Simulation summary

Crystal, Symmetry, Functional, Theoretical band gap [eV]
Ba₅H₂O₂I₄, Cmcm, G0W0 with spin-orbit coupling, 5.54